Simulation summary

## TiAl2B6 (space group R-3m)
PET-OMAD-S (machine-learned potential) results
unit-cell volume (hexagonal axes): 227.8 Å³
number of atoms in the cell: 27